- BaAuGe [P63/mmc]: r2SCAN cell volume V 169.4 Å³, number of formula units Z 2
- ScSeI [Pmmn]: rev-vdW-DF2 cell volume V 182.9 Å³, number of atoms in the cell 6